First-principles data

Within DFT (r2SCAN), cadmium zinc oxide (CdZn2O3) (#36) (temperature: 300) is found to have a lattice thermal conductivity along c at 300 K by the Boltzmann equation in r2SCAN of 13.52 W/(m K). Within DFT (r2SCAN), bismuth tin iridium oxide (BiSnIrO6) (#163) is found to have a mean Bader charge (Bi) of 2.10 e, a mean Bader charge (Sn) of 2.53 e, a mean Bader charge (Ir) of 2.03 e and a mean Bader charge (O) of -1.11 e. Within DFT (PBEsol), a Ca_Ag center in silver tetracyanoborate (#215) (sublattice concentration 1/4) is found to have a theoretical widest gap near the Fermi level of 3.771 eV and a theoretical gap between filled and empty levels of 0.000 eV. cubic Ca(110) with a cubic LaCd(110) overlayer was studied in r2SCAN+rVV10, where its work of separation equals 1.39 J/m², its shortest distance across equals 3.22 Å and its contact potential equals 0.29 eV. BaZnBi2 (I4/mmm) was studied in r2SCAN+rVV10, where its absorption of a small sphere in water (400 to 700 nm) equals 10 μm²/μm³ and its absorption of a small sphere in water (700 to 1350 nm) equals 9.7 μm²/μm³. Within DFT (r2SCAN), Ti2GaN (P63/mmc) is found to have a shear modulus of 121 GPa and a Young's modulus of 294 GPa. ordered InSb0.75As0.25 (#215) was studied in r2SCAN+rVV10, where its rms displacement along one axis at 0 K (In) equals 0.043 Å, its rms displacement along one axis at 0 K (Sb) equals 0.041 Å and its rms displacement along one axis at 0 K (As) equals 0.044 Å. Within r2SCAN+rVV10, ordered ZrSe1.5S1.5 (#6) (for T = 600 K) is found to have a median free path (heat carriers) of 30 nm, a median speed (heat carriers) of 2.4 km/s and a median lifetime (heat carriers) of 9.7 ps. alpha-ThSi2-type americium disilicide was studied in DFT (r2SCAN), where its colour CIELAB (L*) equals 79, its colour CIELAB (a*) equals -2, its colour CIELAB (b*) equals 5 and its colour CIELAB (C*) equals 5. A Vac_Se center in sulvanite-type copper vanadium selenide was studied in r2SCAN with HSE06 band edges (remark: further charges may be stable), where its unpaired electrons (charge +1) equals 1 and its unpaired electrons (charge 0) equals 0.00. The (0001) surface of Co2AlGe2 (P-3m1) (no spin) was studied in DFT (r2SCAN), where its work function equals 4.89 eV. Within DFT (PBEsol), a Hf_Zr center in Zr-Ru-Ni-In compound ZrRuNiIn (#216) (sublattice concentration 1/8) is found to have a density of states within about 0.4 eV of the Fermi level of 0.659 states/eV per atom. Within hybrid DFT (HSE06), BaLuSi4N7 (#186) is found to have a theoretical least direct gap of 4.43 eV and a theoretical band gap with spin-orbit coupling of 4.24 eV. rubidium magnesium neptunium sulfide (Rb2MgNp2S6) (#12) was studied in r2SCAN+rVV10, where its largest spin moment within a sphere equals 2.93 μB. Within DFT (r2SCAN), ZrPd6Au5 (Cmmm) is found to have an interband ε2 (0.5 eV) of 56, an interband ε2 (0.75 eV) of 47, an interband ε2 (1 eV) of 29, an interband ε2 (1.25 eV) of 28, an interband ε2 (1.5 eV) of 29 and an interband ε2 (2 eV) of 25. the Cu-Ag compound Cu7Ag (#2) was studied in DFT (r2SCAN), where its bulk modulus equals 152 GPa.